First-principles data

Within r²SCAN+rVV10, C16H14N4O2 [P-1] is found to have a H–O nearest-neighbor distance of 1.01 Å, a C–H nearest-neighbor distance of 1.08 Å, a d_NN(N–N) of 1.25 Å, a C–N nearest-neighbor distance of 1.34 Å, a C–O nearest-neighbor distance of 1.35 Å and a d_NN(C–C) of 1.38 Å.
Sc2IrAu [P4/mmm] was studied in r²SCAN, where its Sc–Ir nearest-neighbor distance equals 2.80 Å and its Sc–Au nearest-neighbor distance equals 2.93 Å.
Within r²SCAN, NaMgCuH4 [P21/m] is found to have a Cu–H nearest-neighbor distance of 1.59 Å, a Mg–H nearest-neighbor distance of 2.06 Å and a Na–H nearest-neighbor distance of 2.39 Å.
Within r²SCAN, Li4CaAs2 [R-3m] is found to have a Li–As nearest-neighbor distance of 2.51 Å and a Ca–As nearest-neighbor distance of 3.15 Å.
LaCoGa [Pnma] was studied in r²SCAN, where its Co–Ga nearest-neighbor distance equals 2.49 Å and its La–Co nearest-neighbor distance equals 2.95 Å.
Cs3CrBr6 [P21/c] was studied in r²SCAN+U+rVV10, where its Cr–Br nearest-neighbor distance equals 2.52 Å and its Cs–Br nearest-neighbor distance equals 3.40 Å.
Rb4YNp3O12 [I4/mmm] was studied in r²SCAN+U, where its Np–O nearest-neighbor distance equals 1.98 Å, its Y–O nearest-neighbor distance equals 2.29 Å and its Rb–O nearest-neighbor distance equals 3.04 Å.
Within r²SCAN, LiSiS2 [P2/m] is found to have a Si–S nearest-neighbor distance of 2.07 Å and a Li–S nearest-neighbor distance of 2.57 Å.
Sr3Zn3Al [C2/m] was studied in r²SCAN, where its d_NN(Zn–Zn) equals 2.61 Å, its Zn–Al nearest-neighbor distance equals 2.65 Å and its Sr–Zn nearest-neighbor distance equals 3.24 Å.
Sr3Nb2MoO9 [P-3m1] was studied in r²SCAN+U, where its Nb–O nearest-neighbor distance equals 1.96 Å, its Mo–O nearest-neighbor distance equals 2.07 Å and its Sr–O nearest-neighbor distance equals 2.84 Å.
LiZn2ReN4 [Pmn21] was studied in r²SCAN, where its Re–N nearest-neighbor distance equals 1.81 Å, its Zn–N nearest-neighbor distance equals 2.02 Å and its Li–N nearest-neighbor distance equals 2.10 Å.
LaMg2Ni9 [R-3m] was studied in r²SCAN, where its d_NN(Ni–Ni) equals 2.38 Å, its Mg–Ni nearest-neighbor distance equals 2.79 Å and its La–Ni nearest-neighbor distance equals 2.81 Å.
NaCuNpBr6 [P-31c] was studied in r²SCAN+U+rVV10, where its Cu–Br nearest-neighbor distance equals 2.68 Å, its Np–Br nearest-neighbor distance equals 2.77 Å and its Na–Br nearest-neighbor distance equals 2.92 Å.
Within r²SCAN, Ir3Zn2Ga [Cmmm] is found to have an Ir–Ga nearest-neighbor distance of 2.57 Å and an Ir–Zn nearest-neighbor distance of 2.60 Å.
Within r²SCAN, MoFe6Al5 [Cmmm] is found to have a Fe–Al nearest-neighbor distance of 2.51 Å and a Mo–Fe nearest-neighbor distance of 2.52 Å.
Zr2TiRh5 [Pbam] was studied in r²SCAN, where its Ti–Rh nearest-neighbor distance equals 2.57 Å and its Zr–Rh nearest-neighbor distance equals 2.70 Å.
Within r²SCAN, zirconium(IV) selenide (ZrSe2) [P21/m] is found to have a Zr–Se nearest-neighbor distance of 2.68 Å.
Within r²SCAN, Ta4Ir5In [Pmmm] is found to have a Ta–Ir nearest-neighbor distance of 2.77 Å and an Ir–In nearest-neighbor distance of 2.85 Å.
La4AuAl [P21/m] was studied in r²SCAN, where its La–Au nearest-neighbor distance equals 2.92 Å and its La–Al nearest-neighbor distance equals 3.24 Å.
SrLa4Al4TiO15 [Cmmm] was studied in r²SCAN, where its Al–O nearest-neighbor distance equals 1.89 Å, its Ti–O nearest-neighbor distance equals 1.91 Å, its La–O nearest-neighbor distance equals 2.61 Å and its Sr–O nearest-neighbor distance equals 2.69 Å.
P2H4I3 [C2/c] was studied in r²SCAN+rVV10, where its P–H nearest-neighbor distance equals 1.42 Å and its P–I nearest-neighbor distance equals 2.59 Å.
Within r²SCAN+rVV10, TlAg2AsSe4 [I222] is found to have an As–Se nearest-neighbor distance of 2.34 Å, an Ag–Se nearest-neighbor distance of 2.59 Å and a Tl–Se nearest-neighbor distance of 3.32 Å.
HfTiMnCo [F-43m] was studied in r²SCAN, where its Hf–Co nearest-neighbor distance equals 2.65 Å, its Hf–Mn nearest-neighbor distance equals 2.65 Å and its Ti–Mn nearest-neighbor distance equals 2.65 Å.
Within r²SCAN+U+rVV10, Na2CrSnBr6 [P1] is found to have a Cr–Br nearest-neighbor distance of 2.58 Å, a Na–Br nearest-neighbor distance of 2.83 Å and a Sn–Br nearest-neighbor distance of 2.84 Å.
Y5AsSe4 [Immm] was studied in r²SCAN, where its Y–As nearest-neighbor distance equals 2.84 Å and its Y–Se nearest-neighbor distance equals 2.88 Å.
Y6Al2Sb [Immm] was studied in r²SCAN, where its d_NN(Al–Al) equals 2.60 Å, its Y–Al nearest-neighbor distance equals 2.98 Å and its Y–Sb nearest-neighbor distance equals 3.23 Å.
C6H12CuN2O8 [Fdd2] was studied in r²SCAN+rVV10, where its N–H nearest-neighbor distance equals 1.03 Å, its H–C nearest-neighbor distance equals 1.09 Å, its C–O nearest-neighbor distance equals 1.25 Å and its Cu–O nearest-neighbor distance equals 1.94 Å.
Within r²SCAN+rVV10, CrSiTe4 [C2/m] is found to have a Cr–Te nearest-neighbor distance of 2.69 Å and a Si–Te nearest-neighbor distance of 2.69 Å.
Ca7Sn3N2 [Cmmm] was studied in r²SCAN, where its Ca–N nearest-neighbor distance equals 2.27 Å, its d_NN(Sn–Sn) equals 3.13 Å and its Ca–Sn nearest-neighbor distance equals 3.33 Å.
Within r²SCAN, Sc2PtGe [P21/m] is found to have a Pt–Ge nearest-neighbor distance of 2.70 Å and a Sc–Pt nearest-neighbor distance of 2.76 Å.
Within r²SCAN, Nd3Si2O8Cl [Pnma] is found to have a Si–O nearest-neighbor distance of 1.61 Å, a Nd–O nearest-neighbor distance of 2.33 Å and a Nd–Cl nearest-neighbor distance of 2.89 Å.
La3Rh7Cu2 [R-3m] was studied in r²SCAN, where its Rh–Cu nearest-neighbor distance equals 2.57 Å, its d_NN(Rh–Rh) equals 2.66 Å, its La–Rh nearest-neighbor distance equals 3.07 Å and its La–Cu nearest-neighbor distance equals 3.09 Å.